First-principles data

When La2RhIn (Pnma) is calculated with r2SCAN, the energy above the convex hull is 5 meV atom⁻¹, the energy of cohesion is 4.67 eV/atom, the DOS(EF) is 0.84 per eV per atom, the γ_band is 7.92 mJ/(mol K²) and the density ρ is 7.22 g/cm3.
We ran PBEsol+DMFT on Ta2Ru2IrCo3 (C2/m) and found that its Sommerfeld coefficient γ is 24.520 mJ/(mol K²).
In the lab, Zr3Rh (amorphous) shows a density of 7.5 g/cm³ (melt-spun metallic glass, nominal composition). In the lab, Zr3Rh (amorphous) shows a Sommerfeld coefficient of 6.1 ×10⁻⁴ k_B/K per atom (low-temperature heat capacity). When Zr3Rh (Cmcm) is calculated with r2SCAN, the energy above the convex hull is 0.0 meV atom⁻¹, the energy of cohesion is 6.07 eV/atom, the DOS(EF) is 0.98 per eV per atom, the γ_band is 9.20 mJ/(mol K²) and the density ρ is 7.49 g/cm3.
When Zr2CoAu (Amm2) is calculated with r2SCAN, the energy above the convex hull is 66 meV atom⁻¹, the energy of cohesion is 5.27 eV/atom, the DOS(EF) is 0.40 per eV per atom, the γ_band is 3.76 mJ/(mol K²), the density ρ is 9.80 g/cm3 and the ΔEf with SOC is -0.426 eV/atom.
When Cu3Zn7 (C2/m) is calculated with r2SCAN, the energy above the convex hull is 43 meV atom⁻¹, the energy of cohesion is 2.26 eV/atom, the DOS(EF) is 0.21 per eV per atom, the γ_band is 4.9 mJ/(mol K²) and the density ρ is 8.31 g/cm3.
When SrMgAg2 (R-3m) is calculated with r2SCAN, the energy above the convex hull is 15 meV atom⁻¹, the energy of cohesion is 2.55 eV/atom, the DOS(EF) is 0.45 per eV per atom, the γ_band is 4.24 mJ/(mol K²) and the density ρ is 5.19 g/cm3.
When MgCaO2 (Pmmn) is calculated with r2SCAN, the wavenumber of the lowest-lying optical phonon at the Brillouin zone centre (negative if imaginary) is 82.50 cm-1, the orientation-averaged linear thermal expansion coefficient αL(300 K) is 12.43 10⁻⁶/K, the average Grüneisen parameter at 300 K is 1.782, the isobaric heat capacity at 300 K is 81.40 J/(mol K) and the S_298.15 is 70.92 J/(mol K).
When MnRuP (P-62m) is calculated with r2SCAN, the energy above the convex hull is 14 meV atom⁻¹, the energy of cohesion is 4.97 eV/atom, the DOS(EF) is 0.27 per eV per atom, the γ_band is 1.92 mJ/(mol K²) and the density ρ is 7.75 g/cm3.